DFT results

crystal, space group, case, functional, remark, result
monoclinic BiLaNa2Se4, P2/m, -, r2SCAN meta-GGA, -, theoretical density 5.308 g/cc; nearest-neighbor distance averaged over all atoms 2.994 angstrom; a 7.407 angstrom; b-axis lattice constant 4.290 angstrom; c-axis length 7.415 angstrom; lattice parameter β (conventional cell) 109.5 °
Zr5NiSb9, P4/n, -, r2SCAN meta-GGA, "metallic, and in good metals electrons carry most of the heat", bulk modulus divided by modulus of rigidity 1.75; longitudinal sound velocity 4.70 km s⁻¹; shear sound velocity 2.68 km s⁻¹; average acoustic velocity 2.98 km s⁻¹; Debye temperature 311 K; κ_min 0.69 W m-1 K-1
monoclinic TaZr2Y3N6, C2/m, -, r2SCAN meta-GGA, "metallic, and in good metals electrons carry most of the heat", bulk modulus divided by modulus of rigidity 1.43; longitudinal sound velocity 7.54 km s⁻¹; shear sound velocity 4.54 km s⁻¹; average acoustic velocity 5.02 km s⁻¹; Debye temperature 639 K; κ_min 1.7 W m-1 K-1
monoclinic CoFe7, C2/m, -, r2SCAN meta-GGA, -, minimum Fe–Co interatomic distance 2.44 angstrom; first-neighbor distance r(Fe–Fe) 2.45 angstrom
monoclinic Zn2BaF7, P2_1/c, -, r2SCAN meta-GGA, -, mean atomic volume 13 Å³/atom
orthorhombic SnInAuZr, Pmmm, -, HSE06 hybrid DFT, -, mean density of states in a window of roughly ±0.4 eV centred on EF 0.339 states/eV per atom
tetragonal MgBaPF, P4/nmm, -, DFT (PBEsol), -, ΔHf -2.1 eV/atom
VSbF5, C2/c, -, r²SCAN+U, -, maximum sphere-projected spin moment 2.24 μ_B; average spin splitting in the highest 1 eV of occupied states 0.004 eV; average spin splitting in the lowest 1 eV of unoccupied states 0.022 eV; E(best non-AM order) − E(best AM order) -0.1 meV per magnetic atom
AlN (10-10) covered by LiO (10-10), -, -, r²SCAN+rVV10 with HSE06 band edges, -, hole barrier from LiO into AlN -0.131 eV; electron barrier from AlN into LiO -1.41 eV
triclinic HfAg2BaSe3S, P1, -, AM05, -, ΔHf -1.0 eV/atom
demartinite (potassium silicofluoride), -, "(11-20) slab, outermost layer 2 F, subsurface K2SiF2, from the bulk band edges", r2SCAN meta-GGA, -, surface electron affinity χ 0.4 eV
CdIn2S4, Fd-3m, "(100) surface, ending in half a plane of Cd over 2 S, from the bulk band edges", r2SCAN meta-GGA, -, surface electron affinity χ 4.7 eV
orthorhombic Ir2RuNi2, Immm, -, r2SCAN meta-GGA, -, magnitude of CQ(Ru) 27.7 MHz; maximum ruthenium nuclear quadrupole resonance (NQR) frequency 8.32 MHz
In4AlN5, Cm, -, SG4, doubtful: the gap is so narrow that the bands may be crossed or inverted, theoretical band gap 0.1 eV
PmGdO2I2, P4mm, -, r²SCAN+rVV10 shifted to the HSE06 gap, -, RI (long-wavelength limit) 2.12; high-frequency dielectric constant 4.48; RI at 589 nm 2.17; long-wavelength Δn 0.105; birefringence (λ = 589 nm) 0.116; Abbe number (νd) 28
tetragonal ZrN2, I4/mcm, -, r2SCAN meta-GGA, -, mean atomic volume 10 Å³/atom